Calculated properties

At the r²SCAN+D4 level, BiZnO2Cl [P4mm] shows a density of 6.42 g/cm³ and an energy above competing phases of 40 meV/atom.
According to MS-PBEl, Hf3TiC3N [Amm2, #38] has a theoretical band gap of 0.00 eV.
At the DFT-r2SCAN level, Ba2BiCu3O6 [P4/mmm, #123] shows a nearest neighbours (Cu–O) of 1.79 Å, a nearest neighbours (Bi–O) of 2.49 Å and a nearest neighbours (Ba–O) of 2.79 Å.
At the r²SCAN shifted to the HSE06 gap level, Zn4OF6 [P63mc] shows an onset of direct absorption at 1 per μm of 4.49 eV, a theoretical onset above band gap of 0.06 eV, an onset of direct absorption at 10 per μm of 6.75 eV, a direct absorption at 589 nm of 0.00 per μm and an efficiency of an ideal solar cell 0.5 μm thick by direct absorption of 0.0 %.